* TlGdSe2 in R-3m, at 300 K: r²SCAN+rVV10 lattice thermal conductivity 1.6 W m-1 K-1, lattice contribution to thermal conductivity in the isotopically pure limit 1.6 W m-1 K-1, κ_L at 100 nm grain size 1.2 W m-1 K-1, lattice component of thermal diffusivity 1.1 mm²/s, ρc_v 1.39 MJ/(m³ K), mode-heat-capacity-weighted average anharmonic linewidth as a percentage of frequency 2.3 [observed: thermal conductivity 1.3 W/(m K) (lattice part)]
* Ba3CaSe4 in Cmmm, at 300 K: r²SCAN+rVV10 lattice thermal conductivity 3.5 W m-1 K-1, lattice contribution to thermal conductivity in the isotopically pure limit 3.5 W m-1 K-1, κ_L at 100 nm grain size 2.2 W m-1 K-1, lattice component of thermal diffusivity 2.9 mm²/s, ρc_v 1.21 MJ/(m³ K), mode-heat-capacity-weighted average anharmonic linewidth as a percentage of frequency 1.7
* Hf2TiNi2Rh2As4 in Pm, at 600 K: DFT (r2SCAN) (remark: metallic, and in good metals electrons carry most of the heat; the lattice part leaves out scattering by electrons, so may be too high) lattice thermal conductivity 2.0 W m-1 K-1, lattice contribution to thermal conductivity in the isotopically pure limit 2.0 W m-1 K-1, κ_L at 100 nm grain size 1.5 W m-1 K-1, lattice component of thermal diffusivity 0.79 mm²/s, ρc_v 2.54 MJ/(m³ K), mode-heat-capacity-weighted average anharmonic linewidth as a percentage of frequency 3.3
* SrPd(PO4)2 in C2/c, No. 15, T = 300 K: DFT (r2SCAN) lattice thermal conductivity 3.2 W m-1 K-1, lattice contribution to thermal conductivity in the isotopically pure limit 3.2 W m-1 K-1, κ_L at 100 nm grain size 2.4 W m-1 K-1, lattice component of thermal diffusivity 1.5 mm²/s, ρc_v 2.16 MJ/(m³ K), mode-heat-capacity-weighted average anharmonic linewidth as a percentage of frequency 2.3
* Ga2Se2S in Imm2, No. 44, T = 300 K: r²SCAN+rVV10 κ_L,a 16 W m-1 K-1, phonon thermal conductivity along b 7.3 W m-1 K-1, κ_ph ∥ c 6.5 W m-1 K-1
* LiCo2O4 in P2/m, No. 10, T = 300 K: r²SCAN+U lattice thermal conductivity 17 W m-1 K-1, lattice contribution to thermal conductivity in the isotopically pure limit 17 W m-1 K-1, κ_L at 100 nm grain size 12 W m-1 K-1, lattice component of thermal diffusivity 5.6 mm²/s, ρc_v 3.12 MJ/(m³ K), mode-heat-capacity-weighted average anharmonic linewidth as a percentage of frequency 2.9
* Mg4ZnO5 in C2/m, No. 12, T = 300 K: DFT (r2SCAN) κ_L,a 16 W m-1 K-1, phonon thermal conductivity along b 21 W m-1 K-1, κ_ph ∥ c 14 W m-1 K-1
* BaYAgO3 in P21/m, No. 11, T = 600 K: DFT (r2SCAN) lattice thermal conductivity 1.6 W m-1 K-1, lattice contribution to thermal conductivity in the isotopically pure limit 1.6 W m-1 K-1, κ_L at 100 nm grain size 1.4 W m-1 K-1, lattice component of thermal diffusivity 0.75 mm²/s, ρc_v 2.15 MJ/(m³ K), mode-heat-capacity-weighted average anharmonic linewidth as a percentage of frequency 6.4
* α-strontium metasilicate in C2/c, No. 15, T = 300 K: DFT (r2SCAN) κ_L,a 2.6 W m-1 K-1, phonon thermal conductivity along b 2.6 W m-1 K-1, κ_ph ∥ c 3.4 W m-1 K-1
* BiMnIrO6 in P42nm, No. 102, T = 600 K: r²SCAN+U (remark: metallic, and in good metals electrons carry most of the heat; the lattice part leaves out scattering by electrons, so may be too high) lattice thermal conductivity 2.0 W m-1 K-1, lattice contribution to thermal conductivity in the isotopically pure limit 2.0 W m-1 K-1, κ_L at 100 nm grain size 1.8 W m-1 K-1, lattice component of thermal diffusivity 0.60 mm²/s, ρc_v 3.28 MJ/(m³ K), mode-heat-capacity-weighted average anharmonic linewidth as a percentage of frequency 5.3
* Ni2FeSbO6 in R3, No. 146, T = 300 K: r²SCAN+U lattice thermal conductivity 14 W m-1 K-1, lattice contribution to thermal conductivity in the isotopically pure limit 14 W m-1 K-1, κ_L at 100 nm grain size 7.5 W m-1 K-1, lattice component of thermal diffusivity 4.6 mm²/s, ρc_v 3.00 MJ/(m³ K), mode-heat-capacity-weighted average anharmonic linewidth as a percentage of frequency 1.3
* Y5Ge3 in P63/mcm, No. 193, T = 600 K: DFT (r2SCAN) (remark: metallic, and in good metals electrons carry most of the heat; by r2SCAN, their part is 5.9 W/(m K) at 300 K; the lattice part leaves out scattering by electrons, so may be too high) κ_L,a 1.9 W m-1 K-1, phonon thermal conductivity along b 1.9 W m-1 K-1, κ_ph ∥ c 1.8 W m-1 K-1